| formula | symmetry | method | remark | result |
|---|---|---|---|---|
| In6Se3S4 | R3 | r²SCAN | - | magnetic moment 0.00 μB/formula unit |
| CrDyO4 | I41/amd | GGA-PBE | 4f moments left out | net magnetic moment 1.00 μB per formula unit |
| KNaEuNbO5 | P4/nmm | r²SCAN | - | net moment 0.00 μB/formula unit |
| GaPtY2 | P21/m | r²SCAN | - | total spin moment 0.00 μB per formula unit |
| CoZrSc2 | Pnma | r²SCAN | - | M_tot per f.u. 0.00 Bohr magnetons |
| Gd2PI2 | P-3m1 | r²SCAN+rVV10 | - | magnetic moment per formula unit 0.00 μB |
| ReTiSr2O6 | P4/nbm | r²SCAN | - | total magnetic moment 0.00 μB/formula unit |
| Au5Ti | Cmmm | HISS | another spin order may be lower | magnetic moment per formula unit 1.12 μB |